DFT results

orthorhombic tellurium hexafluoride (TeF6) was studied in r²SCAN+rVV10, harmonic, at constant volume, where its harmonic heat capacity at 298 K by r2SCAN equals 135.1 J/(mol K).
Within r2SCAN, CuSn with Ga substituted for 4 of the 10 Sn atoms (remark: it fails the test of stability) is found to have a volume change on forming from the elements of -3.85 %, a heat of formation of -0.0240 eV/atom and an energy above competing phases of 0.058 eV/atom.
rhombohedral Gd$_{2}$Fe$_{17}$ was studied in r2SCAN, where its energy above hull equals 5 meV/atom, its cohesive energy equals 4.60 eV/atom, its states at Fermi level equals 0.47 per eV per atom, its unenhanced Sommerfeld coefficient equals 21.3 mJ/(mol K²) and its density equals 7.98 g/cm³. Experiment gives it a density of 8.024 g/cm³ (Th2Zn17 type, X-ray density).
monoclinic Sr$_{3}$Ir$_{4}$Zn$_{2}$ [C2/m, No. 12] was studied in r2SCAN, where its energy above hull equals 1 meV/atom, its cohesive energy equals 4.47 eV/atom, its states at Fermi level equals 0.65 per eV per atom, its unenhanced Sommerfeld coefficient equals 13.86 mJ/(mol K²), its density equals 9.52 g/cm³ and its formation energy with spin-orbit coupling equals -0.372 eV/atom.
Within PBEsol+DMFT, hexagonal MnAl$_{2}$Ge [P6$_{3}$/mmc, No. 194] is found to have an electronic heat capacity coefficient γ of 5.464 mJ/(mol K²).
MnRhCuZn [I-4m2] was studied in r2SCAN, where its energy above hull equals 12 meV/atom, its cohesive energy equals 3.84 eV/atom, its states at Fermi level equals 0.18 per eV per atom, its unenhanced Sommerfeld coefficient equals 1.72 mJ/(mol K²) and its density equals 9.05 g/cm³.
Within r2SCAN, Au$_{8}$Al$_{3}$ co-doped with Ag (3 of 32 Au sites) and In (5 of 12 Al sites) is found to have a volume change on forming from the elements of -3.49 %, a heat of formation of -0.222 eV/atom and an energy above competing phases of 0.0016 eV/atom.
orthorhombic Cs$_{2}$CdZnSb$_{2}$ [Ibam, No. 72] was studied in r²SCAN+rVV10, where its energy above hull equals 27 meV/atom, its cohesive energy equals 2.19 eV/atom, its states at Fermi level equals 0.12 per eV per atom, its unenhanced Sommerfeld coefficient equals 1.68 mJ/(mol K²), its density equals 5.58 g/cm³ and its formation energy with spin-orbit coupling equals -0.493 eV/atom.
Within r²SCAN+U, rhombohedral FeCrO$_{3}$ [R$\bar{3}$, No. 148] is found to have a vibrational entropy (50 K) of 2.0 J/(mol K), a vibrational entropy (100 K) of 12.0 J/(mol K), a vibrational entropy (200 K) of 44.5 J/(mol K), a vibrational entropy (298 K) of 76.5 J/(mol K), a vibrational entropy (600 K) of 150.0 J/(mol K) and a vibrational entropy (1000 K) of 210.5 J/(mol K).
orthorhombic La$_{2}$NiGe$_{3}$ [Pmm2, No. 25] was studied in r2SCAN, where its energy above hull equals 37 meV/atom, its cohesive energy equals 4.87 eV/atom, its states at Fermi level equals 0.37 per eV per atom, its unenhanced Sommerfeld coefficient equals 5.28 mJ/(mol K²) and its density equals 6.88 g/cm³.
monoclinic Ni$_{2}$AgS$_{4}$ [P2/m, No. 10] was studied in PBEsol+DMFT, where its electronic heat capacity coefficient γ equals 3.990 mJ/(mol K²).
Ac2TlIn [Fm-3m] was studied in r2SCAN, where its energy above hull equals 44 meV/atom, its cohesive energy equals 3.40 eV/atom, its states at Fermi level equals 0.66 per eV per atom, its unenhanced Sommerfeld coefficient equals 6.24 mJ/(mol K²), its density equals 9.18 g/cm³ and its formation energy with spin-orbit coupling equals -0.543 eV/atom.
La2O2(O2) [C2/m] was studied in r²SCAN, quasi-harmonic to first order, at constant pressure, with the electrons' part, if any, where its heat capacity at constant pressure at 300 K by r2SCAN equals 127.2 J/(mol K).
Within PBEsol+DMFT, the (10$\bar{1}$0) hexagonal La$_{3}$CoGa$_{3}$Sn$_{2}$ surface [P$\bar{6}$2m, No. 189] (film 6.4 angstroms in thickness) is found to have an electronic heat capacity coefficient γ of 14.733 mJ/(mol K²).
Within r²SCAN+rVV10, CuSbAsTe [R-3m] is found to have an energy above hull of 29 meV/atom, a cohesive energy of 3.15 eV/atom, a states at Fermi level of 0.36 per eV per atom, an unenhanced Sommerfeld coefficient of 3.40 mJ/(mol K²), a density of 6.22 g/cm³ and a formation energy with spin-orbit coupling of -0.025 eV/atom.
Within r2SCAN, trigonal Sc$_{2}$MgZn$_{3}$ [P$\bar{3}$m1, No. 164] is found to have an energy above hull of 8 meV/atom, a cohesive energy of 2.71 eV/atom, a states at Fermi level of 0.57 per eV per atom, an unenhanced Sommerfeld coefficient of 7.98 mJ/(mol K²) and a density of 4.80 g/cm³.